Calculated properties

## monoclinic PdTa2S6 (C2/m, no. 12), substitutional nitrogen impurity at the sulfur site (N_S), site multiplicity 4, Wyckoff letter i, coordinates 0.34, 0, 0.46
r2SCAN+rVV10 with HSE06 band edges results
transition level above valence band (0/-1): 0.01 eV
transition level below conduction band (0/-1): 0.29 eV

## cubic AlYF6 (Fm-3m, no. 225), substitutional titanium impurity at the aluminum site (Ti_Al)
HSE06 hybrid DFT results
transition level above valence band (+1/0): 5.12 eV
transition level below conduction band (+1/0): 4.44 eV
transition level above valence band (0/-1): 8.40 eV
transition level below conduction band (0/-1): 1.16 eV

## scheelite-type WCaO4, substitutional niobium impurity at the tungsten site (Nb_W)
DD-RSH-CAM results
remark: further charges may be stable
transition level above valence band (+1/0): 2.38 eV
transition level below conduction band (+1/0): 4.96 eV
transition level above valence band (0/-1): 2.48 eV
transition level below conduction band (0/-1): 4.86 eV

## cubic Y2O3 (Ia-3, no. 206), substitutional carbon impurity at the yttrium site (C_Y), 24d: 0.28, 0, 0.25
DD-RSH-CAM results
transition level above valence band (+1/-1): 4.81 eV
transition level below conduction band (+1/-1): 2.24 eV
transition level above valence band (-1/-2): 6.36 eV
transition level below conduction band (-1/-2): 0.70 eV
transition level above valence band (-2/-3): 6.48 eV
transition level below conduction band (-2/-3): 0.57 eV

## beta-TiAl2O5, substitutional nitrogen impurity at the oxygen site (N_O), direct coordinates 0 0.24 0.25, Wyckoff symbol 4c
HSE06 hybrid DFT results
transition level above valence band (+3/+2): 0.39 eV
transition level below conduction band (+3/+2): 4.36 eV

## HfO2 (Pca21), Sc on Hf's site next to Zr on Hf's site
r2SCAN meta-GGA results
transition level above valence band (+1/0): -0.16 eV
transition level above valence band (0/-1): 0.07 eV

## tetragonal Ga3Cu3SiSe8 (P-4, no. 81), substitutional tin impurity at the gallium site (Sn_Ga), Wyckoff position 2g (0, 0.5, 0.74)
DD-RSH-CAM results
transition level above valence band (+1/0): 1.77 eV
transition level below conduction band (+1/0): 0.76 eV
transition level above valence band (0/-1): 1.99 eV
transition level below conduction band (0/-1): 0.54 eV

## orthorhombic Ba2Si (Pnma, no. 62), substitutional sodium impurity at the barium site (Na_Ba), direct coordinates 0.15 0.25 0.58, Wyckoff symbol 4c
HSE06 hybrid DFT results
transition level above valence band (0/-1): 0.00 eV
transition level below conduction band (0/-1): 0.30 eV

## KScO2 (R-3m), N on O's site
r2SCAN with HSE06 band edges results
transition level above valence band (0/-1): 2.16 eV
transition level below conduction band (0/-1): 3.21 eV

## BGO (Bi4Ge3O12), interstitial bismuth (Bi_i)
r2SCAN with HSE06 band edges results
transition level above valence band (+3/+1): 2.60 eV
transition level below conduction band (+3/+1): 2.36 eV
transition level above valence band (-2/-3): 4.04 eV
transition level below conduction band (-2/-3): 0.91 eV

## tetragonal AlGaCu2Te4 (I-4, no. 82), substitutional nitrogen impurity at the tellurium site (N_Te)
HSE06 hybrid DFT results
transition level above valence band (0/-1): 0.04 eV
transition level below conduction band (0/-1): 1.55 eV

## monoclinic In2ZnAg2S5 (Cm, no. 8), substitutional aluminum impurity at the zinc site (Al_Zn)
DD-RSH-CAM results
transition level above valence band (+1/0): 1.68 eV
transition level below conduction band (+1/0): 0.02 eV

## a-InGaZnO (atomic ratio In:Ga:Zn:O = 14.3:14.3:14.3:57.1), substitutional rhenium impurity at the indium site (Re_In), avg. over sites
HSE06 hybrid DFT results
remark: this method failed its lab check; a learned potential made the glass; only 3 of 6 sites gave a value
transition level above valence band (+1/0): 3.14 eV
transition level below conduction band (+1/0): -0.39 eV
transition level above valence band (+2/0): 2.93 eV
transition level below conduction band (+2/0): -0.18 eV

## Cu3PS4 (Pmn21), V on Cu's site, site 2a at 0 0.15 0
HSE06 hybrid DFT results
transition level above valence band (+1/-1): 1.53 eV
transition level below conduction band (+1/-1): 0.71 eV

## CaAl2Te4 (P4/nbm), interstitial Al
HSE06 hybrid DFT results
remark: further charges may be stable
transition level above valence band (+2/+1): 0.15 eV
transition level below conduction band (+2/+1): 1.82 eV
transition level above valence band (+1/0): 1.95 eV
transition level below conduction band (+1/0): 0.03 eV

## orthorhombic Al4CaS7 (Pmn2_1, no. 31), substitutional fluorine impurity at the sulfur site (F_S), 4b position, fractional coordinates 0.12, 0.31, 0.31
r2SCAN with HSE06 band edges results
transition level above valence band (+1/-1): 2.92 eV
transition level below conduction band (+1/-1): 1.60 eV

## α-SrSiO3 (C2/c), F on O's site, site 8f at 0.22 0.41 0.38
r2SCAN with HSE06 band edges results
transition level above valence band (+1/-1): 4.97 eV
transition level below conduction band (+1/-1): 1.45 eV

## cubic Zn4P6ON12 (I-43m, no. 217), hydrogen interstitial (H_i)
HSE06 hybrid DFT results
transition level above valence band (+1/-1): 3.18 eV
transition level below conduction band (+1/-1): 1.46 eV

## cubic TiTlLi3S4 (P-43m, no. 215), substitutional aluminum impurity at the titanium site (Al_Ti)
r2SCAN+rVV10 with HSE06 band edges results
remark: further charges may be stable
transition level above valence band (0/-1): 1.25 eV
transition level below conduction band (0/-1): 2.36 eV

## α-quartz GeO2, vacancy–hydrogen defect pair (Va_O–H_i)
r2SCAN meta-GGA results
remark: v_O–H_i(+3) may not be converged
transition level above valence band (+3/+1): 1.13 eV

## orthorhombic AgC6F5 (Cmcm, no. 63), hydrogen interstitial (H_i)
DD-RSH-CAM results
transition level above valence band (+1/0): 0.72 eV
transition level below conduction band (+1/0): 5.12 eV
transition level above valence band (0/-1): 3.91 eV
transition level below conduction band (0/-1): 1.93 eV

## NaCl-type MgSe, substitutional copper impurity at the magnesium site (Cu_Mg)
HSE06 hybrid DFT results
remark: further charges may be stable
transition level above valence band (0/-1): 0.94 eV
transition level below conduction band (0/-1): 1.72 eV

## α-SnSe, interstitial selenium (Se_i)
r2SCAN+rVV10 with HSE06 band edges results
remark: further charges may be stable
transition level above valence band (0/-2): 0.94 eV
transition level below conduction band (0/-2): 0.10 eV

## trigonal ZnBaO2 (P3_121, no. 152), interstitial barium (Ba_i)
r2SCAN with HSE06 band edges results
remark: further charges may be stable
transition level above valence band (+2/+1): 3.83 eV
transition level below conduction band (+2/+1): 0.11 eV
transition level below conduction band (+1/0): 0.03 eV